Calculated properties

Sc2Pd3Si (P63/mmc) was studied in r²SCAN, where its states at the Fermi level per eV per atom of its element (Sc 3d) equals 0.67, its states at the Fermi level per eV per atom of its element (Pd 4d) equals 0.21 and its states at the Fermi level per eV per atom of its element (Si 3p) equals 0.39.
Within r²SCAN, Ti4CN3 (R-3m) is found to have a states at the Fermi level per eV per atom of its element (Ti 3d) of 0.58, a states at the Fermi level per eV per atom of its element (C 2p) of 0.088 and a states at the Fermi level per eV per atom of its element (N 2p) of 0.11.